DFT results

With HSE06, of the electrons alone, at long wavelengths, we obtain for CaZn2As2 (space group P-3m1) an optical birefringence of 0.096 and an optical refractive index of 3.200.
With r2SCAN+U, we obtain for Na2CoSi4O10 (space group P-1) an E_form of -2.74 eV per atom.
With GW (G0W0@r2SCAN), we obtain for GeSiH2Cl6 (space group P3) a calculated energy band gap of 8.39 eV.
With DFT (PBEsol), we obtain for Ge4Ir6As4S9 (space group Cmc21) a calculated density of 8.73 g/cm³.
Calculations on NiFeCl4 (space group Imma) with r2SCAN+rVV10 yield a volume per atom of 20.4 Å³/atom.
Calculations on MgCdTe2 (space group P3m1) with DFT (PBEsol) yield an elastic tensor component C33 of 62.99 GPa, an elastic tensor component C44 of 10.39 GPa, a Hill-averaged Poisson ratio of 0.357, a longitudinal wave velocity of the polycrystalline aggregate of 3.384 km s⁻¹, an isotropic aggregate VS of 1.595 km s⁻¹ and a Debye temperature derived from elastic moduli of 165.3 K.
Calculations on SrTe2Br (space group Cmcm) with r2SCAN+rVV10 yield a calculated density of 5.57 g/cm³, a decomposition energy (negative if stable) of 39 meV atom⁻¹, a cohesive energy Ec of 3.49 eV per atom and a DOS at EF of 0.17 per eV per atom.
With DFT (r2SCAN), we obtain for Pd2HgIn (space group P4/mmm) a shear modulus of 25 GPa and a modulus of elasticity of 71 GPa.